Computed values

Within r²SCAN+rVV10, Lu(ClO4)3·3H2O [P-1, triclinic] is found to have an average electron effective mass of 0.65 m_e. YPtGe2 (yttrium platinum germanide) [Cmcm, orthorhombic] was studied in r2SCAN meta-GGA, where its Fermi-level density of states g(E_F) in the presence of SOC equals 0.28 per eV per atom. Cs2 O4 Te1 [I4/mmm, tetragonal] was studied in PET-OMat-S (machine-learned potential), where its lowest optical phonon frequency at Γ (imaginary shown as negative) equals 75.74 1/cm. Within r²SCAN with HSE06 band edges, substitutional La on the Sr site in Ga2 O8 Si2 Sr1 [C2/c, monoclinic] (at the defect's most favorable μ limit) is found to have a ΔH_f (E_F = E_VBM + E_g/2) of -0.45 eV. intermetallic PtCu6Au5 [Immm, orthorhombic] was studied in r2SCAN meta-GGA, where its ε″ (interband, 3 eV) equals 8.2 and its ε″ (interband, 5 eV) equals 5.0. Ir (100)/monolayer GeSe was studied in r²SCAN+rVV10 with HSE06 band edges (remark: the sheet didn't stay whole; this method failed a lab check: a barrier's change between two contacts, against spectra), where its n-SBH equals 0.555 eV and its p-SBH equals 1.315 eV. Substitutional Y on the Sr site in orthorhombic Sr2Si (4c position, (x, y, z) = (0.15, 0.25, 0.58), growth chemical potentials minimizing the defect's E_form) was studied in r²SCAN with HSE06 band edges (remark: further charges may be stable), where its energy of formation for net charge +1 with the electron chemical potential at the VBM equals -0.53 eV and its energy of formation for net charge 0 with the electron chemical potential at the VBM equals 0.28 eV. BaPtGaAl2 [I4mm] was studied in r2SCAN meta-GGA, where its hyperbolic bandwidth equals 0.00 eV and its average imaginary part of the interband relative permittivity (800–2500 nm) equals 34. intermetallic LiTl [Cmce, orthorhombic] was studied in r2SCAN meta-GGA, where its R(450 nm) equals 74 %, its R(550 nm) equals 73 %, its R(633 nm) equals 72 % and its R(650 nm) equals 73 %. CaCeReH6 (calcium cerium rhenium hydride) [F-43m, cubic] was studied in r2SCAN meta-GGA, where its modulus of rigidity equals 42.5 GPa, its Young's modulus equals 107 GPa, its lateral contraction ratio ν equals 0.26, its calculated density equals 6.22 g/cm^3, its K equals 73.4 GPa and its universal elastic anisotropy index equals 0.41. Within SevenNet-l3i5 (machine-learned potential), HfZrTi2Si8 (hafnium zirconium titanium silicide) [Pm, monoclinic] (-1.6% equibiaxial strain in (100)) is found to have an E_strained − E_unstrained of 4.613 meV per atom and a mean in-plane normal stress in the tension-positive convention of -2.964 GPa. Within r2SCAN meta-GGA, the (20-1) surface of WMo3 [C2/m] (ending in Mo over Mo, W, Mo, Mo, Mo, Mo, W and W) is found to have a direction-averaged surface stress (tensile positive) of 2.5 N/m. Al1 Li3 O5 Si1 [Pna2_1, orthorhombic] (temperature: 300 K) was studied in r2SCAN meta-GGA, where its a-axis phonon thermal conductivity κ_ph equals 14 W/mK, its lattice thermal conductivity along the b axis equals 11 W/mK and its κ_ph ∥ c equals 18 W/mK. Cmc21 Sr2Nb2O7(010) on P21/c LaTaO4(100) was studied in r²SCAN+rVV10, where its ideal work of separation (W_sep) equals 1.53 J/m2, its closest atomic contact across the interface equals 2.37 Å and its interfacial dipole energy equals -1.14 eV. Within r2SCAN meta-GGA, As3 Ca5 F1 [I4/mcm, tetragonal] is found to have a computed direct band gap of 1.43 eV. intermetallic Y2GaAl2 [C2/m, monoclinic] was studied in r2SCAN meta-GGA, where its spontaneous magnetization equals 0.063 T and its spin polarization at the Fermi level equals -17 %. A (010)-oriented surface of cryolite-type Na3AlH6 (H termination above H, from the bulk band edges) was studied in HSE06 hybrid DFT, where its surface electron affinity equals 1.69 eV. N4 O3 Si3 Y2 [P2_1, monoclinic] was studied in G0W0 with the Bethe-Salpeter equation (from r²SCAN) (remark: estimated for the indirect exciton, with the direct one at 5.21 eV), where its computed optical energy gap from BSE on top of G0W0 equals 4.68 eV. The La-C pair (La_Al–C_Al) in corundum (Al2O3) was studied in r2SCAN meta-GGA (remark: C_Al–La_Al(-3) has rearranged away from the named sites; the host may rearrange around C_Al(-3)), where its binding energy (C_Al (q = -3) + La_Al (q = 0) ⇌ (C_Al–La_Al) (q = -3), energy released on pairing) equals 0.86 eV. intermetallic Mn24Ru5 [C2, monoclinic] was studied in r2SCAN meta-GGA, where its distance between nearest manganese atoms equals 2.29 Å and its nearest-neighbour Mn–Ru distance equals 2.60 Å. In the lab, CrCl3 (C2/m) shows a formation enthalpy of -570.3 kJ/mol (monoclinic, 298 K). Within PBE0, monoclinic CrCl3 is found to have an E_form of -1.45 eV per atom. F6 K1 P1 [R-3, rhombohedral] was studied in r2SCAN meta-GGA, where its average atomic basin volume of potassium from Bader analysis equals 19.1 Å^3, its average atomic basin volume of phosphorus from Bader analysis equals 2.1 Å^3 and its average atomic basin volume of fluorine from Bader analysis equals 13.7 Å^3. La4 Sb3 Te1 [I4/mmm, tetragonal] was studied in r²SCAN+rVV10, where its real part of the relative permittivity at 633 nm equals 10 and its ε_2 at 633 nm equals 8.5. ordered Ge0.5Si0.5O2 [P3_121, trigonal] was studied in r2SCAN meta-GGA, where its weighted surface energy of the Wulff shape equals 1.02 J/m2, its flatness of the Wulff construction equals 1.1, its particle elongation (Gibbs–Wulff construction) equals 1 and its nanoparticle formation energy (size 5 nm) equals -2.255 eV per atom. Ca3Pt6Si2 (calcium platinum silicide) [Im-3m, cubic] was studied in r2SCAN meta-GGA, where its K equals 132 GPa. As1 Cs2 P1 Sr2 [P4mm, tetragonal] (-0.75% equibiaxial strain in (001)) was studied in r2SCAN meta-GGA, where its computed minimum direct band gap equals 1.701 eV. Cs2NaMn(CN)6 [P21/c] was studied in r2SCAN meta-GGA, where its Curie temperature equals 1.7 K, its MFA critical temperature T_c equals 2.2 K, its θ_CW equals 2.2 K, its magnon band width equals 1.1 meV, its spin-wave stiffness equals 5.4 meV Å² and its exchange stiffness equals 0.01 pJ/m. SmHoCl3 [C2/m] was studied in HSE06 hybrid DFT (remark: 4f levels left out), where its computed direct band gap equals 1.29 eV. Co3CrN4 (cobalt chromium nitride) [I-42m, tetragonal] was studied in r2SCAN meta-GGA, where its Co 3d contribution to N(E_F) in states per eV per Co atom equals 0.40, its Cr 3d contribution to N(E_F) in states per eV per Cr atom equals 0.41 and its N 2p contribution to N(E_F) in states per eV per N atom equals 0.14. Within r2SCAN meta-GGA, Ba2Pd6GaP (barium palladium gallium phosphide) [R-3m, rhombohedral] is found to have an EFG V_zz (Ba) of -4.37 ×10²¹ V/m², an EFG asymmetry (Ba) of 0.00, an abs(C_Q) for Ba of 24.9 MHz, a highest Ba NQR frequency of 12.5 MHz, an EFG V_zz (Ga) of -16.0 ×10²¹ V/m² and an EFG asymmetry (Ga) of 0.00. Within r²SCAN+rVV10, As9 P2 Rb3 [Pbcn, orthorhombic] is found to have a Young's modulus of 14 GPa. Within r²SCAN with spin–orbit coupling, CB electrons in 2H-CuScO2 [P6_3/mmc, hexagonal] is found to have a maximum power factor per unit relaxation time (PF/τ) at 600 K of 51 ×10¹⁰ W/(m K² s) and a maximum power factor per unit relaxation time (PF/τ) at 900 K of 80 ×10¹⁰ W/(m K² s).